DFT results

La₃Pt₂Sn₄ (C2/m, No. 12) by r²SCAN => R(450 nm) 44 %, R(550 nm) 43 %, R(633 nm) 46 %, R(650 nm) 46 %
HfRhPdSn (F-43m) by r²SCAN => R(450 nm) 48 %, R(550 nm) 42 %, R(633 nm) 39 %, R(650 nm) 37 %
Nb₅Ge (Cmmm, No. 65) by r²SCAN => R(450 nm) 52 %, R(550 nm) 57 %, R(633 nm) 63 %, R(650 nm) 64 %
Zr₄SnSi (P4/mcc, No. 124) by r²SCAN => R(450 nm) 47 %, R(550 nm) 48 %, R(633 nm) 52 %, R(650 nm) 53 %
W4Cr3 (P6/mmm) by r²SCAN => R(450 nm) 59 %, R(550 nm) 59 %, R(633 nm) 59 %, R(650 nm) 60 %
Sr2CuAu3As4 (P-4m2) by r²SCAN => R(450 nm) 43 %, R(550 nm) 40 %, R(633 nm) 40 %, R(650 nm) 40 %
LaCoC (P2₁/c, No. 14) by r²SCAN => R(450 nm) 50 %, R(550 nm) 52 %, R(633 nm) 53 %, R(650 nm) 53 %
SrFeAl₃ (Pm-3m, No. 221) by r²SCAN => R(450 nm) 47 %, R(550 nm) 48 %, R(633 nm) 45 %, R(650 nm) 44 %